First-principles data

YPtCrO5 in P212121
functional: PET-OMat, harmonic, at constant volume, on a structure that the potential relaxed and DFT didn't
constant-volume heat capacity C_V at 298 K (MLIP, harmonic approximation): 150.4 J/(mol K)

monoclinic SrY2Te4 in C2/m, monoclinic
functional: a learned potential, harmonic, at constant volume, without any electrons' part, on a structure that the potential relaxed and DFT didn't
constant-volume heat capacity C_V at 298 K (MLIP, harmonic approximation): 170.1 J/(mol K)

rhombohedral elemental gallium (Ga) in R-3m, rhombohedral
functional: PET-MAD, harmonic, at constant volume, on a structure that the potential relaxed and DFT didn't
constant-volume heat capacity C_V at 298 K (MLIP, harmonic approximation): 24.1 J/(mol K)
observed: Ga (orthorhombic, Cmce): heat capacity 26.3 J/(mol K)

WNiCu2 in P-3
functional: a learned potential, harmonic, at constant volume, without any electrons' part, on a structure that the potential relaxed and DFT didn't
constant-volume heat capacity C_V at 298 K (MLIP, harmonic approximation): 93.6 J/(mol K)

tetragonal Ta3N2 in I4/mmm, tetragonal
functional: PET-MAD, harmonic, at constant volume, on a structure that the potential relaxed and DFT didn't
constant-volume heat capacity C_V at 298 K (MLIP, harmonic approximation): 101.5 J/(mol K)

monoclinic ZrNbSi2 in P21/c, monoclinic
functional: PET-MAD, harmonic, at constant volume, on a structure that the potential relaxed and DFT didn't
constant-volume heat capacity C_V at 298 K (MLIP, harmonic approximation): 88.4 J/(mol K)

monoclinic Sr7Mg16MnP16 in Cm, monoclinic, element: Mn
functional: a learned potential, harmonic, at constant volume, without any electrons' part, on a structure that the potential relaxed and DFT didn't
constant-volume heat capacity C_V at 298 K (MLIP, harmonic approximation): 896 J/(mol K)

orthorhombic Rh2ZrS5 in Cmcm, orthorhombic
functional: PET-MAD, harmonic, at constant volume, on a structure that the potential relaxed and DFT didn't
constant-volume heat capacity C_V at 298 K (MLIP, harmonic approximation): 178.4 J/(mol K)

orthorhombic Ba2LaGaTe3Se2 in Ima2, orthorhombic
functional: a learned potential, harmonic, at constant volume, without any electrons' part, on a structure that the potential relaxed and DFT didn't
constant-volume heat capacity C_V at 298 K (MLIP, harmonic approximation): 218.7 J/(mol K)

tetragonal LaAg8In4 in I4/mcm, tetragonal, element: La
functional: a learned potential, harmonic, at constant volume, without any electrons' part, on a structure that the potential relaxed and DFT didn't
constant-volume heat capacity C_V at 298 K (MLIP, harmonic approximation): 316 J/(mol K)

rhombohedral Sn4As2Se in R-3m, rhombohedral
functional: PET-MAD, harmonic, at constant volume, on a structure that the potential relaxed and DFT didn't
constant-volume heat capacity C_V at 298 K (MLIP, harmonic approximation): 170.8 J/(mol K)

trigonal Ca2(CN2)F2 in P-3m1, trigonal
functional: a learned potential, harmonic, at constant volume, on a structure that the potential relaxed and DFT didn't
constant-volume heat capacity C_V at 298 K (MLIP, harmonic approximation): 131.6 J/(mol K)

orthorhombic Cs6Rb3Al3H4F14 in Immm, orthorhombic
functional: a learned potential, harmonic, at constant volume, without any electrons' part, on a structure that the potential relaxed and DFT didn't
constant-volume heat capacity C_V at 298 K (MLIP, harmonic approximation): 597 J/(mol K)

Nb3Rh2As2 in P21/m
functional: PET-MAD, harmonic, at constant volume, on a structure that the potential relaxed and DFT didn't
constant-volume heat capacity C_V at 298 K (MLIP, harmonic approximation): 163.8 J/(mol K)

tetragonal Nb5Si2 in P4/mbm, tetragonal
functional: PET-MAD, harmonic, at constant volume, on a structure that the potential relaxed and DFT didn't
constant-volume heat capacity C_V at 298 K (MLIP, harmonic approximation): 157.5 J/(mol K)

monoclinic InVTe3 in P21/m, monoclinic
functional: PET-OMat, harmonic, at constant volume, on a structure that the potential relaxed and DFT didn't
constant-volume heat capacity C_V at 298 K (MLIP, harmonic approximation): 120.5 J/(mol K)

orthorhombic bismuth sesquioxide (Bi2O3) in P212121, orthorhombic
functional: a learned potential, harmonic, at constant volume, without any electrons' part, on a structure that the potential relaxed and DFT didn't
constant-volume heat capacity C_V at 298 K (MLIP, harmonic approximation): 109.0 J/(mol K)
observed: Bi2O3 (P21/c): heat capacity 27.2 cal/(mol K) (298 K)

monoclinic WCu3As4 in Cm, monoclinic
functional: PET-MAD, harmonic, at constant volume, on a structure that the potential relaxed and DFT didn't
constant-volume heat capacity C_V at 298 K (MLIP, harmonic approximation): 188.8 J/(mol K)

orthorhombic Sr2HfZn in Pmma, orthorhombic
functional: PET-MAD, harmonic, at constant volume, on a structure that the potential relaxed and DFT didn't
constant-volume heat capacity C_V at 298 K (MLIP, harmonic approximation): 98.0 J/(mol K)

β-dialuminium titanium pentaoxide (Al2TiO5)
functional: a learned potential, harmonic, at constant volume, without any electrons' part, on a structure that the potential relaxed and DFT didn't
constant-volume heat capacity C_V at 298 K (MLIP, harmonic approximation): 132.8 J/(mol K)
observed: heat capacity 136.4 J/(mol K) (298 K)

monoclinic NiIn2Sb3 in P2, monoclinic
functional: PET-MAD, harmonic, at constant volume, on a structure that the potential relaxed and DFT didn't
constant-volume heat capacity C_V at 298 K (MLIP, harmonic approximation): 144.6 J/(mol K)

trigonal Y2Mn2O5 in P-3m1, trigonal
functional: PET-OMat, harmonic, at constant volume, on a structure that the potential relaxed and DFT didn't
constant-volume heat capacity C_V at 298 K (MLIP, harmonic approximation): 188.1 J/(mol K)

orthorhombic AgAsSe3 in Cmce, orthorhombic
functional: PET-MAD, harmonic, at constant volume, on a structure that the potential relaxed and DFT didn't
constant-volume heat capacity C_V at 298 K (MLIP, harmonic approximation): 120.0 J/(mol K)

rhombohedral Ca15SnC16N32 in R3m, rhombohedral
functional: a learned potential, harmonic, at constant volume, on a structure that the potential relaxed and DFT didn't
constant-volume heat capacity C_V at 298 K (MLIP, harmonic approximation): 1082 J/(mol K)